First-principles data

[HSE06] Ni₃Pd₂CrP₃ (Amm2, orthorhombic): cell volume V = 218.4 Å³, number of formula units Z = 2, volume per atom = 12.13 Å³
[r2SCAN] ordered Na₀.₈Cs₀.₂I (Immm, orthorhombic): cell volume V = 787.6 Å³, number of atoms in the cell = 20
[r²SCAN0] cervantite (SbO₂): cell volume V (24 atoms) = 305.5 Å³
[SevenNet-l3i5 (machine-learned potential)] MgK₂GeS₄ (I-42m, tetragonal): cell volume V = 401.0 Å³, number of formula units Z = 2
[r2SCAN] Ti₂CaSrN₄ (P4mm, tetragonal): cell volume V = 111.8 Å³, number of formula units Z = 1
[r²SCAN+rVV10] HgBaSbF (P4/nmm, tetragonal): cell volume V = 202.1 Å³, number of formula units Z = 2
[r²SCAN+rVV10] Al₂Zn₃Se₆ (R3, rhombohedral): cell volume V (hexagonal axes, 33 atoms) = 776.8 Å³
[r²SCAN+rVV10] Pt₂La₄I (R-3m, rhombohedral): cell volume V (hexagonal axes) = 703.7 Å³, number of formula units Z = 3
[r²SCAN+rVV10] Sn₄RbS₈ (C2/m, monoclinic): cell volume V = 773.8 Å³, number of formula units Z = 2, volume per atom = 29.76 Å³
[r2SCAN] PtCo₂W (P4/mmm, tetragonal): cell volume V = 50.72 Å³, number of formula units Z = 1
[r²SCAN+D3(BJ)] La₂SeO₅ (Aem2, orthorhombic): cell volume V = 1057 Å³, number of atoms in the cell = 64, volume per atom = 16.51 Å³
[r2SCAN] V₈Y₇O₂₄ (P1, triclinic): cell volume V (Z = 1) = 436.8 Å³